[DFT-PBEsol] Cs2PoI6 (I4/m): unit cell volume (Z = 2) = 804.3 Å³
[PET-OMat-S+D3(BJ) (machine-learned potential)] La2Al2SeS3 (Cm): unit cell volume = 356.1 Å³, number of formula units Z = 2, volume per atom = 22.26 Å³
[DFT (r2SCAN)] MnFeGe (Pnma): unit cell volume (Z = 4) = 155.3 Å³
[DFT-PBEsol] In3Sn (I4/mmm): unit cell volume = 206.9 Å³, number of atoms in the cell = 8
[r2SCAN-L] ScIrGa2 (Cmcm): unit cell volume (Z = 4) = 268.6 Å³
[DFT (r2SCAN)] ZrTaMo4 (Cmmm): unit cell volume (12 atoms) = 203.1 Å³, volume per atom = 16.92 Å³
[HSEsol] zincblende AlAs: unit cell volume = 180.6 Å³, number of formula units Z = 4
[hybrid DFT (HSE06)] Y5Bi2InS12 (C2/c): unit cell volume = 2062 Å³, number of formula units Z = 4, volume per atom = 25.78 Å³
[PET-OMat-S (machine-learned potential)] Ba4Pd8P3NSb4 (I4mm) (remark: doubtful: it relaxed to a cell whose proportions differ from the given one's by over 8%): unit cell volume (40 atoms) = 928.4 Å³
[DFT (r2SCAN)] Cs2SrBr4 (I4/mmm): unit cell volume (14 atoms) = 639.9 Å³
[PBEsol+D3] hexagonal GaN: unit cell volume = 46.78 Å³, number of atoms in the cell = 4
[DFT (r2SCAN)] Fe2Zn3 (I4/mmm): unit cell volume (Z = 2) = 128.5 Å³